compound; symmetry; method; result
monoclinic CsGeI2Br; Cm; r2SCAN + SOC; "valence spin splitting 0.00 meV; valence spin splitting coefficient α 0.26 eV Å; conduction spin splitting 24 meV; conduction spin splitting coefficient α 0.81 eV Å"
tetragonal Rb2AuHCl6; I4/mmm; r2SCAN + SOC; "valence spin splitting 0.00 meV; valence spin splitting coefficient α 0.00 eV Å; conduction spin splitting 0.00 meV; conduction spin splitting coefficient α 0.00 eV Å"
rhombohedral ZnInAsSe; R3m; r2SCAN + SOC; "valence spin splitting 0.00 meV; conduction spin splitting 0.00 meV; conduction spin splitting coefficient α 0.06 eV Å"
Sr2(CN2)I2; C2/m; r2SCAN + SOC; "valence spin splitting 0.00 meV; valence spin splitting coefficient α 0.00 eV Å; conduction spin splitting 0.00 meV; conduction spin splitting coefficient α 0.00 eV Å"
Na3In(PO4)2; C2/m; r2SCAN + SOC; "valence spin splitting 0.00 meV; valence spin splitting coefficient α 0.00 eV Å; conduction spin splitting 0.00 meV; conduction spin splitting coefficient α 0.00 eV Å"
monoclinic SiPN3; P2_1; r2SCAN + SOC; "valence spin splitting 0.00 meV; conduction spin splitting 4 meV"
K2AuOH; P21/m; r2SCAN + SOC; "valence spin splitting 0.00 meV; valence spin splitting coefficient α 0.00 eV Å; conduction spin splitting 0.00 meV; conduction spin splitting coefficient α 0.00 eV Å"
orthorhombic Cs2LiCaCl5; Cmc2_1; r2SCAN + SOC; "valence spin splitting 0.00 meV; conduction spin splitting 0.00 meV"
RbPd2Se3; R-3m; r2SCAN + SOC; "valence spin splitting 0.00 meV; valence spin splitting coefficient α 0.00 eV Å; conduction spin splitting 0.00 meV; conduction spin splitting coefficient α 0.00 eV Å"
tetragonal RbKCdCl4; I4mm; r2SCAN + SOC; "valence spin splitting 0.00 meV; conduction spin splitting 0.00 meV"
triclinic (C12H14N2)Br2; P-1; r2SCAN + SOC; "valence spin splitting 0.00 meV; valence spin splitting coefficient α 0.00 eV Å; conduction spin splitting 0.00 meV; conduction spin splitting coefficient α 0.00 eV Å"
Na2CuMgCl5; Cmc21; r2SCAN + SOC; "valence spin splitting 69 meV; valence spin splitting coefficient α 0.41 eV Å; conduction spin splitting 0.00 meV"
triclinic C11H12Cl2N2OS2; P-1; r2SCAN + SOC; "valence spin splitting 0.00 meV; valence spin splitting coefficient α 0.00 eV Å; conduction spin splitting 0.00 meV; conduction spin splitting coefficient α 0.00 eV Å"
Li2HfN2; P-3m1; r2SCAN + SOC; "valence spin splitting 0.00 meV; valence spin splitting coefficient α 0.00 eV Å; conduction spin splitting 0.00 meV; conduction spin splitting coefficient α 0.00 eV Å"
trigonal CsRbKSb; P-3m1; r2SCAN + SOC; "valence spin splitting 0.00 meV; valence spin splitting coefficient α 0.00 eV Å; conduction spin splitting 0.00 meV; conduction spin splitting coefficient α 0.00 eV Å"
rhombohedral lunar caustic (AgNO3); R3m; r2SCAN + SOC; "valence spin splitting 12 meV; valence spin splitting coefficient α 0.12 eV Å; conduction spin splitting 0.00 meV"
orthorhombic KYMgSe3; Cmcm; r2SCAN + SOC; "valence spin splitting 0.00 meV; valence spin splitting coefficient α 0.00 eV Å; conduction spin splitting 0.00 meV; conduction spin splitting coefficient α 0.00 eV Å"
monoclinic SnGe2F8; C2/m; r2SCAN + SOC; "valence spin splitting 0.00 meV; valence spin splitting coefficient α 0.00 eV Å; conduction spin splitting 0.00 meV; conduction spin splitting coefficient α 0.00 eV Å"
orthorhombic Rb2BeHfSe4; Fddd; r2SCAN + SOC; "valence spin splitting 0.00 meV; valence spin splitting coefficient α 0.00 eV Å; conduction spin splitting 0.00 meV; conduction spin splitting coefficient α 0.00 eV Å"
orthorhombic CsY2Ag3S5; Cmcm; r2SCAN + SOC; "valence spin splitting 0.00 meV; valence spin splitting coefficient α 0.00 eV Å; conduction spin splitting 0.00 meV; conduction spin splitting coefficient α 0.00 eV Å"
cubic ordered FrBr0.75Cl0.25; Pm-3m; r2SCAN + SOC; "valence spin splitting 0.00 meV; valence spin splitting coefficient α 0.00 eV Å; conduction spin splitting 0.00 meV; conduction spin splitting coefficient α 0.00 eV Å"
trigonal KSbTeO6; P312; r2SCAN + SOC; "valence spin splitting 3 meV; conduction spin splitting 0.00 meV"
rhombohedral Sr3Th3UN8; R-3m; r2SCAN + SOC; "valence spin splitting 0.00 meV; valence spin splitting coefficient α 0.00 eV Å; conduction spin splitting 0.00 meV; conduction spin splitting coefficient α 0.00 eV Å"
cubic Cs2RbScF6; Fm-3m; r2SCAN + SOC; "valence spin splitting 0.00 meV; valence spin splitting coefficient α 0.00 eV Å; conduction spin splitting 0.00 meV; conduction spin splitting coefficient α 0.00 eV Å"